First-principles data

HSE06 run on BaSr2Br5Cl (space group Pm) finished: net magnetic moment μ = 0.0 μB per atom